Q: What does DFT-PBEsol give for tetragonal Cu2CeGe2 in I4/mmm (remark: other calculations of this phase find no net moment)?
A: The total magnetic moment is 0.60 μB/formula unit.

Task: estimate the DFT (r2SCAN) result for hexagonal WTi3C4 in P63/mmc.
Answer: magnetic moment 0.00 μB/formula unit

Q: What does DFT-PBEsol give for trigonal SnTlS2 in P-3m1?
A: The magnetic moment per formula unit is 0.00 μB.

Task: estimate the r²SCAN+rVV10 result for trigonal TaTiS4 in P312.
Answer: magnetic moment 0.00 μB per formula unit

Task: estimate the DFT (r2SCAN) result for AlGe in P2/c.
Answer: net moment per formula unit 0.00 μB

Task: estimate the r²SCAN+U result for orthorhombic TiCoF8 in Imm2 (remark: the magnetic order is undecided).
Answer: total spin moment 1.0 μB per formula unit

Task: estimate the DFT-PBE result for monoclinic BiKO2 in C2/c.
Answer: magnetic moment 0.00 μB per formula unit

Q: What does DFT (r2SCAN) give for Pb6SiO8 in P63mc?
A: The total spin moment is 0.00 μB per formula unit.

Task: estimate the r²SCAN+rVV10 result for Ga2GeBi2 in C2/m.
Answer: magnetic moment 0.00 μB per formula unit

Task: estimate the r²SCAN+rVV10 result for trigonal RuAgLiBr6 in P-31c.
Answer: total spin moment 0.00 μB/formula unit

Q: What does DFT (r2SCAN) give for tetragonal Ti2ZrO6 in I-42d?
A: The total spin moment is 0.00 μB per formula unit.

Q: What does DFT (LDA) give for cubic RuMn2Si in F-43m (remark: doubtful; other calculations of this phase find no net moment)?
A: The M_tot per f.u. is 2.01 μ_B.

Q: What does DFT (r2SCAN) give for tetragonal AuBa2H4 in I4/mmm?
A: The magnetic moment is 0.00 μB per formula unit.

Task: estimate the DFT (r2SCAN) result for CsMnH3 in Pm-3m.
Answer: M_tot per f.u. 0.00 μ_B

Task: estimate the r²SCAN+rVV10 result for rhombohedral EuCa3Br8 in R-3m.
Answer: net magnetic moment 7.00 μB per formula unit

Q: What does r²SCAN+rVV10 give for NiSc2O4 in I4/mmm (remark: another spin order may be lower)?
A: The net moment per formula unit is 1.87 μB.